Calculated properties

Cd2TeSe (P-4m2)
functional: BLYP+D3(BJ)+SOC
unit-cell volume: 125.8 Å³
number of formula units Z: 1
volume per atom: 31.45 Å³

C3H12BN (R3m)
functional: PET-OMAD-S+D3(BJ) (machine-learned potential)
volume of the conventional unit cell (hexagonal axes, 51 atoms): 378.0 Å³

ZrBrCl (P4/nmm)
functional: PBE
unit cell volume (6 atoms): 138.9 Å³

MoMn2P12 (C2/c)
functional: r2SCAN
unit-cell volume (60 atoms): 869.4 Å³
volume per atom: 14.49 Å³

Be2CdHgSe4 (I-42m)
functional: HSEsol
conventional cell volume: 350.5 Å³
number of formula units Z: 2
volume per atom: 21.91 Å³

KMg2MoF8 (C2/m)
functional: r2SCAN+U
cell volume V: 348.0 Å³
number of formula units Z: 2

RbK2NaI4 (P2/m)
functional: rSCAN
conventional cell volume: 349.0 Å³
number of formula units Z: 1

AgGaSTe (Cc)
functional: PBEsol
cell volume (Z = 4): 400.5 Å³
volume per atom: 25.03 Å³